LiYHfS4 in Imma was studied in r²SCAN, where its cohesive energy with spin-orbit coupling equals 5.33 eV/atom.